Calculated properties

- CdHgTe2 (P3m1): Stillinger-Weber (force field) volume of the conventional unit cell 135.4 Å³, number of atoms in the cell 4
- LaRh3B2 (P6/mmm, no. 191): DFT-r2SCAN volume of the unit cell (Z = 1) 81.78 Å³
- U2Hf (P6/mmm, no. 191): DFT-r2SCAN unit cell volume (Z = 1) 62.67 Å³
- SrHfO3 (Cmcm): DFT-r2SCAN volume of the unit cell 547.2 Å³, number of atoms in the cell 40
- ScPt2 (I4/mmm, no. 139): MS-B86bl cell volume V (Z = 2) 101.2 Å³
- BaAg2GaSn (P4/nmm, no. 129): DFT-PBEsol unit cell volume (10 atoms) 242.3 Å³, volume per atom 24.23 Å³
- Mg2CoSn (P6_3/mmc, no. 194): DFT-r2SCAN unit cell volume (Z = 2) 144.2 Å³
- Y2Cu(SO4)2(TeO3)2 (P-1, no. 2): DFT-r2SCAN cell volume 280.1 Å³, number of formula units Z 1
- PtAl4Si (R-3m): DFT-PBEsol unit-cell volume (hexagonal axes, 18 atoms) 314.1 Å³
- HfAg3S4 (P-43m, no. 215): DFT-PBEsol conventional cell volume 215.9 Å³, number of formula units Z 1
- B2 YZn (Pm-3m): DFT (LDA) cell volume V 41.71 Å³, number of atoms in the cell 2
- Hg2MnTeO6 (R-3, no. 148): r²SCAN+U volume of the unit cell (hexagonal axes, 30 atoms) 374.4 Å³
- Cu5Co3Ni6 (Cm, no. 8): PET-OMat-S (machine-learned potential) cell volume V 312.2 Å³, number of atoms in the cell 28
- InAl3P4 (Pm): DFT-PBEsol conventional cell volume 172.6 Å³, number of formula units Z 1
- Ca2Pd2Zn (Immm, no. 71): DFT-PBEsol unit-cell volume (10 atoms) 206.9 Å³
- NaGa2Hf2N5 (P3m1, no. 156): DFT-r2SCAN volume of the conventional unit cell 243.0 Å³, number of formula units Z 2, volume per atom 12.15 Å³
- B9C2N9 (R3m, no. 160): DFT-r2SCAN unit-cell volume (hexagonal axes) 352.2 Å³, number of formula units Z 3
- Ca2SeS (R-3m, no. 166): MS1 unit cell volume (hexagonal axes, 12 atoms) 302.5 Å³, volume per atom 25.21 Å³
- LiEuGdTe3 (Pnma, no. 62): PBE+U unit cell volume (Z = 4) 754.8 Å³, volume per atom 31.45 Å³
- RbCuMgS2 (Cmme, no. 67): AM05 volume of the conventional unit cell (20 atoms) 487.9 Å³
- VMnCd (I4mm, no. 107): DFT-HSE06 unit-cell volume (6 atoms) 87.00 Å³, volume per atom 14.50 Å³
- Sr2CuSn6 (Amm2, no. 38): DFT-r2SCAN cell volume 510.8 Å³, number of atoms in the cell 18
- MnSb2O6 (P-31m): DFT-r2SCAN volume of the conventional unit cell 109.4 Å³, number of formula units Z 1
- CsRb3Pt2Sb4 (Amm2, no. 38): DFT-PBEsol unit cell volume 708.5 Å³, number of formula units Z 2
- InScZnO4 (R3m, no. 160): MACE-MPA-0 (machine-learned potential) volume of the unit cell (hexagonal axes) 275.0 Å³, number of atoms in the cell 21
- VNb2W3 (P4/mmm, no. 123): MACE-MPA-0 (machine-learned potential) cell volume V (Z = 1) 97.96 Å³
- LiCu2Sn (P6_3/mmc, no. 194): DFT-r2SCAN cell volume V (Z = 2) 119.8 Å³
- Sb3AsS3 (R-3m): r²SCAN+D3(BJ) cell volume (hexagonal axes) 1050 Å³, number of atoms in the cell 42, volume per atom 24.99 Å³
- Bi4O7 (P-1, no. 2): MACE-MPA-0+D3(BJ) (machine-learned potential) cell volume 343.9 Å³, number of atoms in the cell 22
- Sc3Ga2N5 (I4/mmm, no. 139): vdW-DF2 unit cell volume 234.7 Å³, number of formula units Z 2
- Sr2Mn2O5 (Pbam, no. 55): r²SCAN+U+rVV10 volume of the unit cell (Z = 2) 223.9 Å³
- Fe4Co3Ga (R-3m, no. 166): DFT-PBE unit cell volume (hexagonal axes, 24 atoms) 280.3 Å³